Calculated properties

Ge6 Mg3 P8 in P4₃32 by r2SCAN -> volume per atom 22.2 A^3/atom
Hf2 Sc2 Zr3 in C2/m by r2SCAN -> interband ε2 averaged over 800–2500 nm 38
Bi5 Ga1 Pd4 in C2/m by r2SCAN -> ε1 at 633 nm -7.9, imaginary permittivity ε″ at 633 nm 24
2H-CuInO₂ in P6₃/mmc by r2SCAN -> εs 8.2
Ca1 Si1 Zn1 in Pnma by r2SCAN -> number of electrons in occupied 3d states per Zn atom 10, zinc 3d band centre (filled states only, Fermi level at zero) -7.97 eV, number of electrons in occupied 3p states per Si atom 4.2, silicon 3p band centre (filled states only, Fermi level at zero) -2.71 eV
CuInZrSeS2 in Cmcm by r2SCAN + spin-orbit coupling (remark: The undoped crystal's own electrons and holes change the coefficient by 10 μV/K or more up to 10¹⁸ per cm³ at 600 K and up to 10¹⁹ at 900 K, and the second set's often at heavier doping and lower temperature too. Those values hang on the gap, and on giving electrons and holes the same relaxation time. r2SCAN usually makes a gap too narrow) -> undoped electrical conductivity over relaxation time along the c axis at 300 K 1.3e-05 ×10¹⁸ per Ω m s, undoped electrical conductivity over relaxation time along the c axis at 600 K 0.019 ×10¹⁸ per Ω m s, undoped electrical conductivity over relaxation time along the c axis at 900 K 0.26 ×10¹⁸ per Ω m s
Cu3 In1 Mg2 in P6₃/mmc by r2SCAN -> resistivity × MFP, worst axis 18.0 ×10⁻¹⁶ Ω m²
Ag2 Be1 Ge1 S4 in I4̄, antisite Ge on the Be sublattice, in the growth environment that most promotes this defect by r2SCAN with HSE06 band edges (remark: further charges may be stable) -> formation energy (charge +2, Fermi level at VBM) -1.26 eV, formation energy (charge +1, Fermi level at VBM) 0.06 eV, formation energy (charge 0, Fermi level at VBM) 1.22 eV, formation energy (charge -1, Fermi level at VBM) 3.84 eV, formation energy (charge -2, Fermi level at VBM) 6.38 eV
Co3 Ti2 Zr1 in P4/mmm by r2SCAN -> imaginary part of the dielectric constant due to interband transitions at 3 eV 24, imaginary part of the dielectric constant due to interband transitions at 5 eV 9.6
Ta2NbC3 in Immm by PBEsol -> polycrystalline P-wave velocity 7.162 km s⁻¹, vt (polycrystal) 4.252 km s⁻¹, elastic Debye temperature θD 631.0 K
AsOBr in P4/nmm by LDA -> directional harmonic mean hole mass ⟨1/mh*⟩⁻¹ 0.652 m₀
NaScSnO4 in Pmc21 by r2SCAN+rVV10 -> CB to CB+1 separation ΔE at the CBM k-point 1.03 eV, smallest energy separation to the next band among states near the valence band maximum 0.00 eV, lowest hole effective mass in any crystal direction 3.40 m₀, mh* along the heaviest direction 23.94 m₀, absolute VBM offset between spin channels 0.00 eV, splitting between the top two valence bands at the VBM 0.11 eV